Computed values

At the r2SCAN level, Mn2Ni3Pt3 (space group Pmmm, No. 47) shows a partial DOS of Mn 3d states at EF per eV and Mn atom of 0.29, a partial DOS of Ni 3d states at EF per eV and Ni atom of 0.56 and a partial DOS of Pt 5d states at EF per eV and Pt atom of 0.38. According to r2SCAN, Pd2TaIn (space group P4/mmm, No. 123) has a partial DOS of Pd 4d states at EF per eV and Pd atom of 0.31, a partial DOS of Ta 5d states at EF per eV and Ta atom of 1.18, a partial DOS of In 5s states at EF per eV and In atom of 0.070 and a partial DOS of In 5p states at EF per eV and In atom of 0.39. According to r2SCAN, IrSn2 (space group Fm-3m, No. 225) has a partial DOS of Ir 5d states at EF per eV and Ir atom of 0.35, a partial DOS of Sn 5s states at EF per eV and Sn atom of 0.064 and a partial DOS of Sn 5p states at EF per eV and Sn atom of 0.32. At the r2SCAN level, CaAg (space group Pm-3m) shows a partial DOS of Ca 3d states at EF per eV and Ca atom of 0.84 and a partial DOS of Ag 4d states at EF per eV and Ag atom of 0.030. At the r2SCAN level, AlZr4N3 (space group P63/mmc) shows a partial DOS of Al 3p states at EF per eV and Al atom of 0.14, a partial DOS of Zr 4d states at EF per eV and Zr atom of 0.38 and a partial DOS of N 2p states at EF per eV and N atom of 0.066. According to r2SCAN+rVV10, Ba3Ta2S7 (space group I4/mmm, No. 139) has a partial DOS of Ba 5d states at EF per eV and Ba atom of 0.055, a partial DOS of Ta 5d states at EF per eV and Ta atom of 0.83 and a partial DOS of S 3p states at EF per eV and S atom of 0.070. According to r2SCAN, Sr2ZnPtO6 (space group I4/m, No. 87) has a partial DOS of Sr 4d states at EF per eV and Sr atom of 0.072, a partial DOS of Zn 3d states at EF per eV and Zn atom of 0.041, a partial DOS of Pt 5d states at EF per eV and Pt atom of 1.28 and a partial DOS of O 2p states at EF per eV and O atom of 0.39. According to r2SCAN, Y3Au7Ga4 (space group C2/m) has a partial DOS of Y 4d states at EF per eV and Y atom of 0.71, a partial DOS of Au 5d states at EF per eV and Au atom of 0.10, a partial DOS of Ga 4s states at EF per eV and Ga atom of 0.045 and a partial DOS of Ga 4p states at EF per eV and Ga atom of 0.50. According to r2SCAN, MoCrMn4 (space group F-43m) has a partial DOS of Mo 4d states at EF per eV and Mo atom of 0.84, a partial DOS of Cr 3d states at EF per eV and Cr atom of 0.70 and a partial DOS of Mn 3d states at EF per eV and Mn atom of 0.53. At the r2SCAN level, HfFeCoSi2 (space group I-4m2, No. 119) shows a partial DOS of Hf 5d states at EF per eV and Hf atom of 0.61, a partial DOS of Fe 3d states at EF per eV and Fe atom of 0.83, a partial DOS of Co 3d states at EF per eV and Co atom of 0.51 and a partial DOS of Si 3p states at EF per eV and Si atom of 0.10. At the r2SCAN+rVV10 level, Ba2GeSbTe5 (space group Cmc21, No. 36) shows a partial DOS of Ba 5d states at EF per eV and Ba atom of 0.023, a partial DOS of Ge 4s states at EF per eV and Ge atom of 0.15, a partial DOS of Ge 4p states at EF per eV and Ge atom of 0.053, a partial DOS of Sb 5s states at EF per eV and Sb atom of 0.011, a partial DOS of Sb 5p states at EF per eV and Sb atom of 0.030 and a partial DOS of Te 5s states at EF per eV and Te atom of 0.004. According to r2SCAN, Sr2IrZn3Ga4 (space group P-4m2) has a partial DOS of Sr 4d states at EF per eV and Sr atom of 0.50, a partial DOS of Ir 5d states at EF per eV and Ir atom of 0.87, a partial DOS of Zn 3d states at EF per eV and Zn atom of 0.014, a partial DOS of Ga 4s states at EF per eV and Ga atom of 0.056 and a partial DOS of Ga 4p states at EF per eV and Ga atom of 0.46. According to r2SCAN, Nb4Fe2In5 (space group P2/m, No. 10) has a partial DOS of Nb 4d states at EF per eV and Nb atom of 0.60, a partial DOS of Fe 3d states at EF per eV and Fe atom of 0.39, a partial DOS of In 5s states at EF per eV and In atom of 0.016 and a partial DOS of In 5p states at EF per eV and In atom of 0.12. According to r2SCAN, Pd2PtAg (space group Cmmm, No. 65) has a partial DOS of Pd 4d states at EF per eV and Pd atom of 1.20, a partial DOS of Pt 5d states at EF per eV and Pt atom of 1.31 and a partial DOS of Ag 4d states at EF per eV and Ag atom of 0.069. According to r2SCAN, LaYbOs2Si2 (space group P4mm, No. 99) has a partial DOS of La 5d states at EF per eV and La atom of 0.88, a partial DOS of La 4f states at EF per eV and La atom of 0.096, a partial DOS of Yb 5d states at EF per eV and Yb atom of 0.76, a partial DOS of Yb 4f states at EF per eV and Yb atom of 0.87, a partial DOS of Os 5d states at EF per eV and Os atom of 0.51 and a partial DOS of Si 3p states at EF per eV and Si atom of 0.23. At the r2SCAN level, Cs2Tl3OsO6 (space group C2/m, No. 12) shows a partial DOS of Tl 6s states at EF per eV and Tl atom of 0.024, a partial DOS of Tl 6p states at EF per eV and Tl atom of 0.11, a partial DOS of Os 5d states at EF per eV and Os atom of 1.12 and a partial DOS of O 2p states at EF per eV and O atom of 0.20. At the r2SCAN level, Y6C2PSe3 (space group C2/m) shows a partial DOS of Y 4d states at EF per eV and Y atom of 0.29, a partial DOS of C 2p states at EF per eV and C atom of 0.047, a partial DOS of P 3p states at EF per eV and P atom of 0.048 and a partial DOS of Se 4p states at EF per eV and Se atom of 0.038. At the r2SCAN+U level, Y2FeIrO7 (space group Imma, No. 74) shows a partial DOS of Y 4d states at EF per eV and Y atom of 0.015, a partial DOS of Fe 3d states at EF per eV and Fe atom of 0.041, a partial DOS of Ir 5d states at EF per eV and Ir atom of 0.44 and a partial DOS of O 2p states at EF per eV and O atom of 0.060. According to r2SCAN, ScRh6SiP3 (space group P-6, No. 174) has a partial DOS of Sc 3d states at EF per eV and Sc atom of 0.53, a partial DOS of Rh 4d states at EF per eV and Rh atom of 0.69, a partial DOS of Si 3p states at EF per eV and Si atom of 0.21 and a partial DOS of P 3p states at EF per eV and P atom of 0.31. At the r2SCAN level, Zn5Al (space group P4/mmm) shows a partial DOS of Zn 3d states at EF per eV and Zn atom of 0.008 and a partial DOS of Al 3p states at EF per eV and Al atom of 0.22. According to r2SCAN, ZrTaAlC (space group P-3m1, No. 164) has a partial DOS of Zr 4d states at EF per eV and Zr atom of 0.38, a partial DOS of Ta 5d states at EF per eV and Ta atom of 0.69, a partial DOS of Al 3p states at EF per eV and Al atom of 0.11 and a partial DOS of C 2p states at EF per eV and C atom of 0.035. According to r2SCAN, Sc5Ag (space group P4/mmm, No. 123) has a partial DOS of Sc 3d states at EF per eV and Sc atom of 0.83 and a partial DOS of Ag 4d states at EF per eV and Ag atom of 0.057. At the r2SCAN level, Hf12TiN7 (space group R-3, No. 148) shows a partial DOS of Hf 5d states at EF per eV and Hf atom of 0.76, a partial DOS of Ti 3d states at EF per eV and Ti atom of 0.45 and a partial DOS of N 2p states at EF per eV and N atom of 0.098. At the r2SCAN level, Ti5WIn2 (space group I4/mmm, No. 139) shows a partial DOS of Ti 3d states at EF per eV and Ti atom of 0.70, a partial DOS of W 5d states at EF per eV and W atom of 0.20, a partial DOS of In 5s states at EF per eV and In atom of 0.008 and a partial DOS of In 5p states at EF per eV and In atom of 0.21. At the r2SCAN level, Sc3Co8Sn (space group P3m1, No. 156) shows a partial DOS of Sc 3d states at EF per eV and Sc atom of 0.31, a partial DOS of Co 3d states at EF per eV and Co atom of 0.86, a partial DOS of Sn 5s states at EF per eV and Sn atom of 0.031 and a partial DOS of Sn 5p states at EF per eV and Sn atom of 0.18. According to r2SCAN, Gd2CoSn4 (space group Amm2, No. 38) has a partial DOS of Gd 5d states at EF per eV and Gd atom of 0.49, a partial DOS of Gd 4f states at EF per eV and Gd atom of 0.051, a partial DOS of Co 3d states at EF per eV and Co atom of 0.92, a partial DOS of Sn 5s states at EF per eV and Sn atom of 0.042 and a partial DOS of Sn 5p states at EF per eV and Sn atom of 0.22. According to r2SCAN, Ca2Pd4InSn3 (space group P-4m2, No. 115) has a partial DOS of Ca 3d states at EF per eV and Ca atom of 0.44, a partial DOS of Pd 4d states at EF per eV and Pd atom of 0.26, a partial DOS of In 5s states at EF per eV and In atom of 0.061, a partial DOS of In 5p states at EF per eV and In atom of 0.57, a partial DOS of Sn 5s states at EF per eV and Sn atom of 0.046 and a partial DOS of Sn 5p states at EF per eV and Sn atom of 0.61. At the r2SCAN level, Ca2Ni12Ge7 (space group P-6, No. 174) shows a partial DOS of Ca 3d states at EF per eV and Ca atom of 0.49, a partial DOS of Ni 3d states at EF per eV and Ni atom of 0.69, a partial DOS of Ge 4s states at EF per eV and Ge atom of 0.066 and a partial DOS of Ge 4p states at EF per eV and Ge atom of 0.43. At the r2SCAN level, PdAsSe (space group P21/c, No. 14) shows a partial DOS of Pd 4d states at EF per eV and Pd atom of 0.42, a partial DOS of As 4s states at EF per eV and As atom of 0.099, a partial DOS of As 4p states at EF per eV and As atom of 0.31 and a partial DOS of Se 4p states at EF per eV and Se atom of 0.36. According to r2SCAN, Sc2AgGe2 (space group P4/mbm) has a partial DOS of Sc 3d states at EF per eV and Sc atom of 0.85, a partial DOS of Ag 4d states at EF per eV and Ag atom of 0.096, a partial DOS of Ge 4s states at EF per eV and Ge atom of 0.014 and a partial DOS of Ge 4p states at EF per eV and Ge atom of 0.22. According to r2SCAN, Sc6In2ON (space group Fm-3m) has a partial DOS of Sc 3d states at EF per eV and Sc atom of 0.90, a partial DOS of In 5s states at EF per eV and In atom of 0.00, a partial DOS of In 5p states at EF per eV and In atom of 0.010, a partial DOS of O 2p states at EF per eV and O atom of 0.036 and a partial DOS of N 2p states at EF per eV and N atom of 0.019. At the r2SCAN level, Nb3V (space group Fm-3m, No. 225) shows a partial DOS of Nb 4d states at EF per eV and Nb atom of 0.73 and a partial DOS of V 3d states at EF per eV and V atom of 0.87.